DFT results

AuSnAs (R3m) / r²SCAN (remark: doubtful) / mean clamped-ion dielectric constant 11.12 / directionally averaged long-wavelength refractive index 3.334